Calculated properties

At the r2SCAN level, Na3ReO4(OH)2 [No. 11] shows a hole mass (along b) of 14 m_e, a hole mass (at 6° from [10−1]) of 18 m_e and a hole mass (at 7° from [101]) of 28 m_e. According to r2SCAN, BaGaSn [No. 194] (remark: metallic, and in good metals electrons carry most of the heat) has a bulk over shear modulus of 1.38, a longitudinal sound speed of 3.69 km/s, a transverse sound speed of 2.24 km/s, a mean sound speed of 2.48 km/s, a Debye temperature of 232 K and a minimum lattice thermal conductivity of 0.45 W/(m K). At the r2SCAN level, SnAs2O7 [P21/c] shows an elastic constant (C44) of 34.0 GPa, an elastic constant (C55) of 28.8 GPa, an elastic constant (C66) of 48.4 GPa, an elastic constant (C15) of 0.2 GPa, an elastic constant (C25) of -4.2 GPa and an elastic constant (C35) of 5.5 GPa. According to r2SCAN, the (110) surface of Li2PtSb [F-43m] (ending in Li2PtSb over Li2PtSb) has a work function of 4.1 eV. According to r2SCAN+rVV10, ZnSnAs2 [No. 160] (300 K) has a cubic forces at classical thermal displacements percent of harmonic of 18, a four phonon percent of heat carrying phonons scattering of 12 and a tunnelling percent of conductivity of 0.00. According to r2SCAN with HSE06 band edges, the V_Sc defect in Sc2(CN2)3 [No. 167] has an emission width at 300 K (electron capture at charge -2) of 0.64 eV. At the r2SCAN with HSE06 band edges level, the F_O defect in AlTaO4 [No. 109] (Wyckoff site 8b, x = 0, y = 0.2, z = 0.25) (remark: further charges may be stable) shows a transition level above valence band (+1/0) of 3.52 eV and a transition level below conduction band (+1/0) of 0.75 eV. At the r2SCAN + spin-orbit coupling level, mobile electrons in LaPdP [No. 194] (remark: The undoped crystal's own electrons and holes change the coefficient by 10 μV/K or more up to 10²¹ per cm³ at 300 K, up to 10²¹ at 600 K and up to 10²¹ at 900 K, and the second set's often at heavier doping and lower temperature too. Those values hang on the overlap, and on giving electrons and holes the same relaxation time. r2SCAN can close a real gap. HSE06 gives these bands no gap) shows a Seebeck coefficient at 300 K (doping 1e+18 per cm³) of -4 μV/K, a Seebeck coefficient at 300 K (doping 1e+19 per cm³) of -4 μV/K and a Seebeck coefficient at 300 K (doping 1e+20 per cm³) of -5 μV/K. According to r2SCAN shifted to the HSE06 gap, K2Li2PuO4 [No. 12] has an onset of direct absorption at 1 per μm of 3.68 eV, a calculated onset above band gap of 0.24 eV, an onset of direct absorption at 10 per μm of 5.00 eV, a direct absorption at 589 nm of 0.00 per μm and an efficiency of an ideal solar cell 0.5 μm thick by direct absorption of 0.4 %. According to r2SCAN+rVV10, a Fm-3m Ni(111)/Pnnm In4Se3(010) stack has a shortest distance across of 2.32 Å and an interface dipole of 0.81 eV. At the r2SCAN level, AlGa2Ge [No. 123] shows a resistivity times mean free path, ρλ (along c) of 5.418 10⁻¹⁶ Ω m². At the r2SCAN+rVV10 shifted to the HSE06 gap level, K4La3CeS8 [No. 166] shows a refractive index at 589 nm (across c) of 2.07 and a refractive index at 589 nm (along c) of 1.97. At the r2SCAN level, NdS2 [No. 14] shows a mean electron mass of 0.38 electron masses. According to r2SCAN+rVV10, BaTe4Cl6 [No. 2] has a nearest neighbours (Te–Cl) of 2.51 Å, a nearest neighbours (Te–Te) of 2.74 Å and a nearest neighbours (Ba–Cl) of 2.97 Å. At the r2SCAN level, TiNb2Pd [No. 99] shows a resistivity times mean free path along worst axis of 17.0 ×10⁻¹⁶ Ω m². According to r2SCAN, Zr4Rh3Cu [Pmmm] has a unscreened plasma energy of free electrons of 5.22 eV, a least unscreened plasma energy over polarisations of 4.28 eV, a lowest plasmon of 12.39 eV, a plasmonic quality −ε1/ε2 at 633 nm of 0.66, a sunlight absorbed by an opaque piece of 38 % and a daylight through a 10 nm film of 42 %. At the r2SCAN with HSE06 band edges level, In in contact with In2AsP(001) (remark: this method failed a lab check: a barrier's change between two contacts on one III–V crystal; this method failed a lab check: a barrier's change between two nitrides or other such compounds on Si or Ge) shows an electron barrier of 0.09 eV and a hole barrier of 0.66 eV. According to r2SCAN, NaBO2 [R-3c] (at 300 K) has a cubic forces at classical thermal displacements percent of harmonic of 14 and a tunnelling percent of conductivity of 37. At the HSE06 level, BaSrZr2O6 [R3m] (at 20 GPa) (remark: doubtful: the cell's symmetry or starting geometry may have kept it from a lower structure) shows a calculated band gap of 5.0 eV. At the r2SCAN level, Ca3Au4In [R-3m] shows a unscreened plasma energy of free electrons of 4.59 eV, a least unscreened plasma energy over polarisations of 4.35 eV, a lowest plasmon of 11.28 eV, a plasmonic quality −ε1/ε2 at 633 nm of 0.96, a sunlight absorbed by an opaque piece of 30 % and a daylight through a 10 nm film of 32 %. According to HSE06, Fe2IrB3 [No. 155] has a calculated band gap of 0.0 eV. According to PBEsol, LuLi5F8 [No. 119] has a volume of 10 Å³ per atom. At the r2SCAN level, Co8Pt [No. 139] shows a bulk modulus of 201 GPa. At the r2SCAN+U level, Mg2VF6 [No. 136] (600 K) shows a lattice thermal conductivity within one 100 nm grain (a) of 5.1 W/(m K), a lattice thermal conductivity within one 100 nm grain (b) of 5.1 W/(m K) and a lattice thermal conductivity within one 100 nm grain (c) of 6.9 W/(m K). At the PBEsol level, RbLiSnCl6 [No. 149] shows a shear modulus (Hill average) of 6.23 GPa, a Young's modulus (Hill average) of 16.26 GPa, an elastic constant C11 of 26.02 GPa, an elastic constant C12 of 10.73 GPa and an elastic constant C13 of 9.33 GPa. At the r2SCAN level, FeCo4Ge [C2/m] shows a log moment slope with log volume of 0.59 and a hydrostatic bulk modulus of 183 GPa. At the r2SCAN+rVV10 level, the PbPo(110) surface [No. 225] (terminated by PbPo over PbPo) shows a surface energy of 0.4 J/m². According to r2SCAN, La3Ga2Al9 [No. 71] has an absorption of a small sphere in water (400 to 700 nm) of 11 μm²/μm³ and an absorption of a small sphere in water (700 to 1350 nm) of 3.7 μm²/μm³. According to r2SCAN, Y11Ir5O28 [No. 1] has a density of 7.09 g/cm³. At the r2SCAN level, the CdIn2SnAs4(110) surface [No. 121] shows a surface energy of 0.6 J/m². According to r2SCAN+U, double perovskite Sr2CrNbO6 has a net moment of 0.0 μB per atom. At the PBEsol level, Sc4SbTe4 [No. 12] shows a density of states within about 0.2 eV of the Fermi level of 0.302 states/eV per atom.